When Cd3MgO4 in P-4m2, tetragonal is calculated with DFT-PBEsol, the unit cell volume is 120.7 Å³ and the number of formula units Z is 1.
When B4Ti3W3 in Amm2, orthorhombic is calculated with DFT (r2SCAN), the cell volume is 226.0 Å³ and the number of formula units Z is 2.
When S4SiSn in C2, monoclinic is calculated with MACE-MPA-0 (machine-learned potential), the volume of the unit cell is 680.4 Å³ and the number of formula units Z is 4.
We ran DFT (r2SCAN) on AlAu3Y2 in Fmmm, orthorhombic and found that its conventional cell volume is 1019 Å³ and its number of atoms in the cell is 48.
We ran r2SCAN+rVV10 on NaPH2S4 in Fdd2 and found that its volume of the unit cell (Z = 8) is 1239 Å³.
When vanadium pentoxide in P-1, triclinic is calculated with rVV10, the conventional cell volume is 184.5 Å³ and the number of atoms in the cell is 14.
We ran DFT-PBEsol on Mg3SeTe2 in C2/m, monoclinic and found that its unit-cell volume is 573.3 Å³ and its number of atoms in the cell is 24.
When Li6SiTe8W in P-42m, tetragonal is calculated with AM05, the unit-cell volume (Z = 1) is 585.0 Å³ and the volume per atom is 36.56 Å³.
When C5H5NICl in P21/m is calculated with r2SCAN+rVV10, the unit cell volume (26 atoms) is 359.8 Å³.
We ran BLYP on CeClMoO4 in Pc, monoclinic and found that its unit cell volume (Z = 4) is 475.2 Å³ and its volume per atom is 16.97 Å³.
We ran DFT-PBE on B5N6Sb in P3m1, trigonal and found that its unit cell volume (12 atoms) is 88.87 Å³.
When K3Se3Ti in P21/c, monoclinic is calculated with r2SCAN+rVV10, the cell volume V (28 atoms) is 850.9 Å³ and the volume per atom is 30.39 Å³.